| Crystal | Space group | Case | Functional | Result |
|---|---|---|---|---|
| Ruddlesden–Popper Ti2Sr3O7(001) surface | I4/mmm, no. 139 | - | r2SCAN | surface ionization potential (semilocal DFT) 3.96 eV; surface semilocal EA 1.61 eV |
| orthorhombic TaNaO3(010) surface | Pnma, no. 62 | against: water | r2SCAN | surface ionization potential (semilocal DFT) 5.98 eV; surface semilocal EA 2.75 eV |
| Ga2MgSiN4(010) surface | Pmn2_1, no. 31 | atoms: as cut, against: InP | r2SCAN+rVV10 | surface ionization potential (semilocal DFT) 6.06 eV; surface semilocal EA 2.64 eV; E_CBM − E_CBM(InP) at the semi-local DFT level 1.68 eV; hole barrier ΔEv from InP with a semi-local functional 0.68 eV; minimum band offset relative to InP (semilocal DFT) 0.68 eV |
| Ba3Sr4O7 (barium strontium oxide) | R-3m, no. 166 | (01-114) surface plane | r2SCAN+rVV10 | surface ionization potential (semilocal DFT) 3.81 eV; surface semilocal EA 0.80 eV |
| CaZr2O5 (calcium zirconium oxide) | Cmcm, no. 63 | (110) surface plane, against: GaAs | r2SCAN | surface ionization potential (semilocal DFT) 6.22 eV; surface semilocal EA 1.35 eV |